HSE06 gives PdPt2S3 [P4_2/mmc] a computed minimum vertical gap between the valence and conduction bands of 1.32 eV.
r²SCAN+U+rVV10 gives Al2VCl8 [C2/c] a distance to the convex hull of 24 meV/atom and a density of 2.34 g/cm³.